DFT results

tetragonal Pd₂BiLiO₄ [#129], at a temperature of 300 K / DFT-r2SCAN / lattice thermal conductivity κL 13 W m⁻¹ K⁻¹ / lattice thermal conductivity without isotope scattering 14 W m⁻¹ K⁻¹ / lattice thermal conductivity κL for 100 nm grains 6.4 W m⁻¹ K⁻¹ / thermal diffusivity α (lattice only) 5.4 mm²/s / CV per unit volume 2.46 MJ/(m³ K) / anharmonic linewidth/frequency (heat-capacity-weighted, %) 0.77
monoclinic V₅KS₈ [#8], at a temperature of 300 K / DFT-r2SCAN / κ_lat (a axis) 2.6 W m⁻¹ K⁻¹ / κph ∥ b 6.4 W m⁻¹ K⁻¹ / κL along c 2.4 W m⁻¹ K⁻¹
ThTe3 [P21/m], at 600 K / r2SCAN+rVV10 / κ_lat (a axis) 0.99 W m⁻¹ K⁻¹ / κph ∥ b 1.3 W m⁻¹ K⁻¹ / κL along c 0.28 W m⁻¹ K⁻¹
tetragonal ScInAs₂O₈ [#119], at a temperature of 600 K / DFT-r2SCAN / lattice thermal conductivity κL 3.5 W m⁻¹ K⁻¹ / lattice thermal conductivity without isotope scattering 3.5 W m⁻¹ K⁻¹ / lattice thermal conductivity κL for 100 nm grains 3.0 W m⁻¹ K⁻¹ / thermal diffusivity α (lattice only) 1.1 mm²/s / CV per unit volume 3.17 MJ/(m³ K) / anharmonic linewidth/frequency (heat-capacity-weighted, %) 4.4
ThCl4 [I41/a], at 600 K / r2SCAN+rVV10 / κ_lat (a axis) 0.79 W m⁻¹ K⁻¹ / κph ∥ b 0.79 W m⁻¹ K⁻¹ / κL along c 1.5 W m⁻¹ K⁻¹
orthorhombic Cd₂MgS₃ [#36], at a temperature of 300 K / DFT-r2SCAN / κ_lat (a axis) 6.0 W m⁻¹ K⁻¹ / κph ∥ b 6.7 W m⁻¹ K⁻¹ / κL along c 7.4 W m⁻¹ K⁻¹
tetragonal RhCrAlO₆ [#102], at a temperature of 600 K / DFT-r2SCAN / κ_lat (a axis) 7.8 W m⁻¹ K⁻¹ / κph ∥ b 7.8 W m⁻¹ K⁻¹ / κL along c 10 W m⁻¹ K⁻¹
monoclinic Cr₂S₃ [#11], at a temperature of 600 K / DFT-r2SCAN / κ_lat (a axis) 4.0 W m⁻¹ K⁻¹ / κph ∥ b 9.3 W m⁻¹ K⁻¹ / κL along c 4.0 W m⁻¹ K⁻¹